DFT results

| crystal | symmetry | system | theory | remark | result |
|---|---|---|---|---|---|
| trigonal LiRhSe2 | P-3m1 | - | r2SCAN | - | energy above hull (E_hull) 0.0 meV per atom; cohesive energy per atom 3.89 eV atom⁻¹; mass density 6.17 g/cm3 |
| monoclinic Mg3AgAu | C2/m | - | r2SCAN | - | ε2 at 0.5 eV excluding the intraband (Drude) term 102; ε2 at 0.75 eV excluding the intraband (Drude) term 41; ε2 at 1 eV excluding the intraband (Drude) term 28; ε2 at 1.25 eV excluding the intraband (Drude) term 24; ε2 at 1.5 eV excluding the intraband (Drude) term 26; ε2 at 2 eV excluding the intraband (Drude) term 15 |
| half-Heusler YNiBi | - | - | PBEsol | - | bulk elastic modulus 91 GPa |
| SrBeGeO4 | I-4 | - | r2SCAN | - | electron band mass 0.46 m_0 |
| cubic Nb6FeAl | Pm-3 | - | r2SCAN | - | magnon band width 70 meV |
| AgInGeS4 | I-4 | at 600 K | r2SCAN+rVV10 | - | phonon frequency below which 50% of the heat is carried for a grain size of 100 nm 32 cm⁻¹; phonon frequency below which 90% of the heat is carried for a grain size of 100 nm 80 cm⁻¹ |
| trigonal W2MoTe2Se4 | P3m1 | - | r2SCAN with spin–orbit coupling | - | VB spin splitting 410 meV; conduction-band spin splitting 19 meV |
| trigonal TiNb3Sn2B2 | P3m1 | - | r2SCAN | - | volume per atom 16.3 Å³ per atom |
| orthorhombic Rb2LiVO4 | Cmc21 | - | r2SCAN | - | elastic constant C11 84.7 GPa; elastic constant C12 20.6 GPa; elastic constant C13 17.9 GPa; elastic constant C22 53.6 GPa; elastic constant C23 27.6 GPa; elastic constant C33 75.1 GPa |
| TlFeP3O9 | P1 | - | r2SCAN+U | - | energy above hull (E_hull) 0.0 meV per atom; mass density 3.69 g/cm3; ΔEf with SOC -2.204 eV atom⁻¹ |
| monoclinic MoO2ICl | Cc | - | r2SCAN+rVV10 | - | principal component of the electric field gradient at the molybdenum site -18.6 ×10²¹ V/m²; EFG asymmetry parameter η at the Mo site 0.17; unsigned quadrupole coupling constant (QCC) of Mo 9.89 MHz; highest nuclear quadrupole resonance frequency of molybdenum 2.95 MHz; principal component of the electric field gradient at the iodine site -39.6 ×10²¹ V/m²; EFG asymmetry parameter η at the I site 0.07 |
| orthorhombic La3Pt4Sn4 | Immm | - | r2SCAN | - | volume per atom 24.7 Å³ per atom |
| monoclinic Cs2MoO2S2 | P21/c | - | r2SCAN+rVV10 | - | elastic constant C44 11.0 GPa; elastic constant C55 5.9 GPa; elastic constant C66 7.5 GPa; elastic constant C15 -1.6 GPa; elastic constant C25 -1.4 GPa; elastic constant C35 -2.4 GPa |
| tetragonal CsCdAs | P4/nmm | - | PBEsol | - | unit cell dimension a 4.608 Å; c 8.658 Å; mass density 5.785 g/cm3; mean nearest-neighbour (NN) spacing 3.052 Å; average distance d_avg from Cd to the 4 nearest atoms 2.798 Å |
| tetragonal Au4InBiSb2 | I4/mmm | 121Sb Mössbauer spectrum | r2SCAN | - | Sb isomer shift relative to InSb -1.91 mm/s; signed quadrupole coupling constant (QCC) of Sb -0.92 mm/s |
| tetragonal HfZnBi | I4/mmm | - | PET-OMat-S (machine-learned potential) | without LO-TO splitting | highest optical phonon frequency at Γ 163 cm⁻¹ |